First-principles data

crystal; symmetry; functional; result
L21 LaCu2In; -; r2SCAN; "unit cell volume (16 atoms) 321.6 Å³; volume per atom 20.10 Å³"
wolframite-type InVO4; -; HSE06; "cell volume V 131.2 Å³; number of formula units Z 2"
ZrRhPtCu; Pmmm; r2SCAN; conventional cell volume (Z = 1) 60.64 Å³
Ga4NP3; P-4m2; r2SCAN; "cell volume V 141.8 Å³; number of atoms in the cell 8"
CsRbGeBr4; I4mm; r2SCAN; unit cell volume (Z = 2) 531.4 Å³
Be4CdTe5; I-4m2; HSE06; "cell volume 492.0 Å³; number of formula units Z 2; volume per atom 24.60 Å³"
CaAgO2; C2/m; vdW-DF2; cell volume V (Z = 4) 231.1 Å³
Ta3Te5; C2/m; r2SCAN; "cell volume 3548 Å³; number of atoms in the cell 128"
BiSb3SeTe5; Cm; MACE-MPA-0+D3(BJ) (machine-learned potential); unit cell volume (Z = 2) 628.8 Å³
cubic AlP; -; r2SCANh; unit cell volume (8 atoms) 164.0 Å³
YPdZnSi2; I-4m2; MACE-MPA-0 (machine-learned potential); "unit cell volume 170.8 Å³; number of atoms in the cell 10; volume per atom 17.08 Å³"
MgZn2Cd2HgTe6; Cm; PET-OMat-S+D3(BJ) (machine-learned potential); "volume of the conventional unit cell 773.4 Å³; number of formula units Z 2"
TiSi2O6; C2; rigid-ion Morse (force field); "conventional cell volume 258.5 Å³; number of formula units Z 2"
ZrTiSnS6; P3m1; LDA; unit cell volume (Z = 1) 179.6 Å³
ordered In2S0.5Se0.5; C2/m; HSE06; "cell volume 322.5 Å³; number of atoms in the cell 12"
W2Al3Ge; Amm2; r2SCAN+SOC; cell volume V (12 atoms) 181.4 Å³